First-principles data

crystal	space group	functional	result
SrCa7Mn5Ti3O24	Cm	r²SCAN+U	me* along c 0.31 m₀; electron effective mass along [010] 1.8 m₀; electron effective mass along a 1.8 m₀
Ba2AsAt	R-3m	r²SCAN+rVV10	in-plane (ab) electron effective mass 0.43 m₀; me* along c 0.48 m₀